Calculated properties

(211) cubic HgAu₃ surface (Pm-3m, #221) / r²SCAN / surface energy 0.6 J/m²
anti-Th3P4-type Y₄Sb₃ / r²SCAN / magnetic moment 0.4 μB per atom
Ti2AlC on GaAs(001) / r²SCAN / interface energy -0.15 J/m²
tetragonal Li₅PS (P4/mmm, #123) / r²SCAN+D3(BJ)-ATM / calculated widest gap near the Fermi level 1.885 eV / calculated gap between filled and empty levels 1.885 eV
monoclinic CH₃F (P2₁/c, #14) / rVV10 / shortest distance from F to its first shell of neighbours 1.435 Å / longest distance from F to its first shell of neighbours 1.435 Å
orthorhombic Ag₄BaTe₃ (Cmcm, #63) / r²SCAN+rVV10 / density 7.14 g/cm³ / energy above competing phases 29 meV/atom / cohesive energy 3.38 eV/atom
monoclinic UBaK₂Se₄ (P2/m, #10) / r²SCAN+rVV10 / hole mass (along b) 0.76 m_e / hole mass (at 6° from a) 15 m_e
monoclinic SrOHBr (C2/m, #12) / r²SCAN / static dielectric constant 7
orthorhombic Ta₂ZrN₄ (Cmcm, #63) / r²SCAN / reflectance (450 nm) 21 % / reflectance (550 nm) 31 % / reflectance (633 nm) 37 % / reflectance (650 nm) 38 %
tetragonal TiZn₂O₄ (P4₃22, #95), Cl_O, site 8d at 0.02 0.26 0.25 / r²SCAN with HSE06 band edges (remark: further charges may be stable) / zero phonon line (hole capture at charge 0) 3.53 eV / relaxation energy (hole capture at charge 0) 0.83 eV / mean phonon energy (hole capture at charge 0) 66 meV / lower bound on the Huang Rhys factor (hole capture at charge 0) 12.7 / classical barrier to nonradiative capture (hole capture at charge 0) 2.18 eV / emission peak if radiative (hole capture at charge 0) 2.70 eV
tetragonal AlB₄N₅ (I-4m2, #119), -1.5% biaxial strain in the (001) plane / r²SCAN / lowest optical phonon at the zone centre (negative if imaginary) 252.2 cm⁻¹ / mean electronic relative permittivity 4.526 / long-wavelength refractive index (mean over directions) 2.127 / birefringence (extraordinary less ordinary index) 0.026
NbZrC (P3m1) / GGA-PBEsol / formation energy -0.6 eV per atom